We ran r²SCAN+rVV10 with HSE06 band edges on the orthorhombic Bi₂TeO₆(010)/orthorhombic K₂Se₃(010) heterojunction and found that its valence band discontinuity ΔE_v (positive if higher in the film) is -1.50 eV and its conduction band discontinuity ΔE_c (positive if higher in the film) is -0.02 eV.
We ran r²SCAN+rVV10 with HSE06 band edges on the cubic InP(110)/cubic GaSb(110) heterojunction and found that its valence band discontinuity ΔE_v (positive if higher in the film) is -1.06 eV and its conduction band discontinuity ΔE_c (positive if higher in the film) is -0.296 eV.
We ran r²SCAN+rVV10 with HSE06 band edges on the cubic SrZrO₃(110)/orthorhombic Pb₃O₄(100) heterojunction and found that its valence band discontinuity ΔE_v (positive if higher in the film) is -1.19 eV and its conduction band discontinuity ΔE_c (positive if higher in the film) is 1.92 eV.
When the cubic ZnTe(110)/cubic Ca₂Ta₂O₇(110) heterojunction is calculated with r²SCAN+rVV10 with HSE06 band edges, the valence band discontinuity ΔE_v (positive if higher in the film) is 2.16 eV and the conduction band discontinuity ΔE_c (positive if higher in the film) is 0.481 eV.
When P42/mnm MgF2(100) on P42/mnm GeO2(110), fit 4 is calculated with r²SCAN+rVV10 with HSE06 band edges, the valence band discontinuity ΔE_v (positive if higher in the film) is -3.42 eV and the conduction band discontinuity ΔE_c (positive if higher in the film) is 2.46 eV.
We ran r²SCAN+rVV10 on the tetragonal InGaAs₂(100) [zincblende (110)]/tetragonal InGaP₂(112) [zincblende (110)] heterojunction, fit 4 (remark: not checked against measurements) and found that its valence band discontinuity ΔE_v (positive if higher in the film) is 0.47 eV and its conduction band discontinuity ΔE_c (positive if higher in the film) is -0.68 eV.
We ran r²SCAN+rVV10 with HSE06 band edges on the cubic MgO(100)/cubic RbCaF₃(100) heterojunction and found that its valence band discontinuity ΔE_v (positive if higher in the film) is 3.08 eV and its conduction band discontinuity ΔE_c (positive if higher in the film) is 1.06 eV.
We ran r²SCAN+rVV10 with HSE06 band edges on the tetragonal Zr₃GeO₈(001)/orthorhombic LaBO₃(101) heterojunction and found that its valence band discontinuity ΔE_v (positive if higher in the film) is -0.212 eV and its conduction band discontinuity ΔE_c (positive if higher in the film) is -1.23 eV.
When F-43m SiC(110) on Fm-3m MgS(100) is calculated with r²SCAN+rVV10 with HSE06 band edges, the valence band discontinuity ΔE_v (positive if higher in the film) is -0.13 eV and the conduction band discontinuity ΔE_c (positive if higher in the film) is -1.74 eV.
When the hexagonal ScAl₃C₃(0001)/cubic MgAl₂O₄(111) heterojunction is calculated with r²SCAN+rVV10 with HSE06 band edges, the valence band discontinuity ΔE_v (positive if higher in the film) is 5.11 eV and the conduction band discontinuity ΔE_c (positive if higher in the film) is -1.43 eV.
We ran r²SCAN+rVV10 with HSE06 band edges on the trigonal BaMg₂P₂(0001)/tetragonal GdVO₄(100) heterojunction (remark: 4f levels left out) and found that its valence band discontinuity ΔE_v (positive if higher in the film) is 3.81 eV and its conduction band discontinuity ΔE_c (positive if higher in the film) is 1.10 eV.
We ran r²SCAN+rVV10 with HSE06 band edges on the rhombohedral Sr₃P₂O₈(011̄2)/orthorhombic CaTiO₃(100) heterojunction and found that its valence band discontinuity ΔE_v (positive if higher in the film) is 0.25 eV and its conduction band discontinuity ΔE_c (positive if higher in the film) is 3.85 eV.
We ran r²SCAN+rVV10 with HSE06 band edges on the cubic PbTe(100)/cubic RuSi(100) heterojunction and found that its valence band discontinuity ΔE_v (positive if higher in the film) is 0.0155 eV and its conduction band discontinuity ΔE_c (positive if higher in the film) is -0.296 eV.
We ran hybrid DFT (HSE06) on the tetragonal ZnSnAs₂(100)/cubic Ge(100) heterojunction, fit 3 (remark: this method missed its lab check) and found that its valence band discontinuity ΔE_v (positive if higher in the film) is -0.28 eV and its conduction band discontinuity ΔE_c (positive if higher in the film) is -0.33 eV.
We ran r²SCAN+rVV10 with HSE06 band edges on the cubic NaCl(110)/orthorhombic ScAlN₂(010) [wurtzite (10-10)] heterojunction, fit 2 and found that its valence band discontinuity ΔE_v (positive if higher in the film) is -3.56 eV and its conduction band discontinuity ΔE_c (positive if higher in the film) is -1.09 eV.
We ran r²SCAN+rVV10 with HSE06 band edges on the orthorhombic BiTaO₄(010)/cubic ZrO₂(110) heterojunction and found that its valence band discontinuity ΔE_v (positive if higher in the film) is 0.207 eV and its conduction band discontinuity ΔE_c (positive if higher in the film) is -0.575 eV.
When the tetragonal LaOBr(001)/cubic Cu₂O(110) heterojunction is calculated with r²SCAN+rVV10 with HSE06 band edges, the valence band discontinuity ΔE_v (positive if higher in the film) is -3.65 eV and the conduction band discontinuity ΔE_c (positive if higher in the film) is -0.582 eV.
When the tetragonal GeO₂(100)/cubic BaSnO₃(100) heterojunction is calculated with r²SCAN+rVV10 with HSE06 band edges, the valence band discontinuity ΔE_v (positive if higher in the film) is -0.19 eV and the conduction band discontinuity ΔE_c (positive if higher in the film) is 0.97 eV.
When the cubic Ca₃BiN(110)/cubic Ge(110) heterojunction is calculated with r²SCAN+rVV10 with HSE06 band edges, the valence band discontinuity ΔE_v (positive if higher in the film) is -0.197 eV and the conduction band discontinuity ΔE_c (positive if higher in the film) is -0.160 eV.
We ran r²SCAN+rVV10 with dielectric-dependent hybrid r²SCAN band edges on the cubic AlP(110)/tetragonal InGaP₂(100) [zincblende (110)] heterojunction, fit 2 (remark: not checked against measurements) and found that its valence band discontinuity ΔE_v (positive if higher in the film) is -0.92 eV and its conduction band discontinuity ΔE_c (positive if higher in the film) is -0.27 eV.
We ran r²SCAN+rVV10 with HSE06 band edges on the trigonal BeF₂(101̄0)/hexagonal GaN(101̄0) heterojunction and found that its valence band discontinuity ΔE_v (positive if higher in the film) is -4.50 eV and its conduction band discontinuity ΔE_c (positive if higher in the film) is 3.37 eV.
We ran r²SCAN+rVV10 with HSE06 band edges on F-43m GaP(110) on F-43m GaSb(110) and found that its valence band discontinuity ΔE_v (positive if higher in the film) is -0.693 eV and its conduction band discontinuity ΔE_c (positive if higher in the film) is 0.905 eV.
We ran r²SCAN+rVV10 with HSE06 band edges on the cubic ZrO₂(111)/rhombohedral MoS₂(0001) heterojunction and found that its valence band discontinuity ΔE_v (positive if higher in the film) is -1.99 eV and its conduction band discontinuity ΔE_c (positive if higher in the film) is 1.59 eV.
We ran r²SCAN+rVV10 on the cubic AlP(110)/cubic GaAs(110) heterojunction and found that its valence band discontinuity ΔE_v (positive if higher in the film) is -1.15 eV.
When the hexagonal ZnO(0001)A/rhombohedral YOF(0001) heterojunction is calculated with r²SCAN+rVV10 with HSE06 band edges, the valence band discontinuity ΔE_v (positive if higher in the film) is 0.824 eV and the conduction band discontinuity ΔE_c (positive if higher in the film) is -3.31 eV.
When the orthorhombic GdGaO₃(100)/cubic ErNiSb(110) heterojunction is calculated with r²SCAN+rVV10 with HSE06 band edges (remark: 4f levels left out), the valence band discontinuity ΔE_v (positive if higher in the film) is -3.97 eV and the conduction band discontinuity ΔE_c (positive if higher in the film) is 1.45 eV.
When the orthorhombic BaI₂(001)/cubic Ge(111) heterojunction is calculated with r²SCAN+rVV10 with HSE06 band edges, the valence band discontinuity ΔE_v (positive if higher in the film) is -2.21 eV and the conduction band discontinuity ΔE_c (positive if higher in the film) is 1.01 eV.
We ran r²SCAN+rVV10 with HSE06 band edges on the cubic Y₂O₃(110)/cubic HfO₂(110) heterojunction and found that its valence band discontinuity ΔE_v (positive if higher in the film) is -0.74 eV and its conduction band discontinuity ΔE_c (positive if higher in the film) is -0.49 eV.
We ran r²SCAN+rVV10 with HSE06 band edges on the TiO₂(112) [I4₁/amd]/monoclinic As₂Te₃(001) heterojunction and found that its valence band discontinuity ΔE_v (positive if higher in the film) is -3.32 eV and its conduction band discontinuity ΔE_c (positive if higher in the film) is -0.39 eV.
We ran r²SCAN+rVV10 with HSE06 band edges on P4/nmm SnO(001) on C2/c PrNbO4(010) (remark: 4f levels left out) and found that its valence band discontinuity ΔE_v (positive if higher in the film) is 3.39 eV and its conduction band discontinuity ΔE_c (positive if higher in the film) is -1.61 eV.
When the tetragonal InGaSb₂(100) [zincblende (110)]/cubic AlAs(110) heterojunction is calculated with r²SCAN+rVV10 with HSE06 band edges, the valence band discontinuity ΔE_v (positive if higher in the film) is 0.67 eV and the conduction band discontinuity ΔE_c (positive if higher in the film) is -1.19 eV.
When the tetragonal GeO₂(110)/cubic BN(110) heterojunction is calculated with r²SCAN+rVV10 with HSE06 band edges, the valence band discontinuity ΔE_v (positive if higher in the film) is -1.99 eV and the conduction band discontinuity ΔE_c (positive if higher in the film) is -4.03 eV.